Tl4CeU3S12 in Im-3m | r²SCAN+rVV10 | mean Bader charge (Tl) 0.72 e | mean Bader charge (Ce) 1.95 e | mean Bader charge (U) 2.17 e | mean Bader charge (S) -0.95 e
LiAg2IrF8 in P2/m | r²SCAN+rVV10 | mean Bader charge (Li) 0.93 e | mean Bader charge (Ag) 1.04 e | mean Bader charge (Ir) 2.21 e | mean Bader charge (F) -0.65 e
trigonal Tl₃Sc(PO₄)₂ in No. 164 | r2SCAN meta-GGA | mean Bader charge (Tl) 0.81 e | mean Bader charge (Sc) 2.22 e | mean Bader charge (P) 3.87 e | mean Bader charge (O) -1.55 e
monoclinic La₃Ir₂Ge₄ in No. 12 | r2SCAN meta-GGA | mean Bader charge (La) 1.46 e | mean Bader charge (Ir) -1.14 e | mean Bader charge (Ge) -0.52 e
CeScS3 in Cmcm | r2SCAN meta-GGA | mean Bader charge (Ce) 1.90 e | mean Bader charge (Sc) 1.87 e | mean Bader charge (S) -1.26 e
hexagonal Sc₆OsTe₂ in No. 189 | r2SCAN meta-GGA | mean Bader charge (Sc) 1.29 e | mean Bader charge (Os) -3.96 e | mean Bader charge (Te) -1.89 e
orthorhombic Ti₃RhPd₂ in No. 47 | r2SCAN meta-GGA | mean Bader charge (Ti) 1.31 e | mean Bader charge (Rh) -1.40 e | mean Bader charge (Pd) -1.27 e
tetragonal Na₂WF₆ in No. 136 | r²SCAN+U | mean Bader charge (Na) 0.91 e | mean Bader charge (W) 2.75 e | mean Bader charge (F) -0.76 e
Sr2Al2Ge3 in C2/m | r2SCAN meta-GGA | mean Bader charge (Sr) 1.38 e | mean Bader charge (Al) 1.59 e | mean Bader charge (Ge) -1.98 e
orthorhombic BaPdGe₂ in No. 59 | r2SCAN meta-GGA | mean Bader charge (Ba) 1.23 e | mean Bader charge (Pd) -0.70 e | mean Bader charge (Ge) -0.27 e
trigonal ordered YPt₂In₀.₅Al₀.₅ in No. 164 | r2SCAN meta-GGA | mean Bader charge (Y) 1.82 e | mean Bader charge (Pt) -1.52 e | mean Bader charge (In) 0.66 e | mean Bader charge (Al) 1.78 e
Y5Sn3Se in P63/mcm | r2SCAN meta-GGA | mean Bader charge (Y) 1.57 e | mean Bader charge (Sn) -2.12 e | mean Bader charge (Se) -1.49 e
triclinic Li₂CdW₂O₈ in No. 2 | r2SCAN meta-GGA | mean Bader charge (Li) 0.91 e | mean Bader charge (Cd) 1.42 e | mean Bader charge (W) 3.09 e | mean Bader charge (O) -1.18 e
tetragonal Sr₂Ga₇Si in No. 115 | r2SCAN meta-GGA | mean Bader charge (Sr) 1.39 e | mean Bader charge (Ga) -0.32 e | mean Bader charge (Si) -0.54 e
elpasolite Cs₂NaYF₆ in No. 225 | r2SCAN meta-GGA | mean Bader charge (Cs) 0.91 e | mean Bader charge (Na) 0.91 e | mean Bader charge (Y) 2.35 e | mean Bader charge (F) -0.85 e
Mg2FeO3 in P-1 | r²SCAN+U | mean Bader charge (Mg) 1.75 e | mean Bader charge (Fe) 1.40 e | mean Bader charge (O) -1.63 e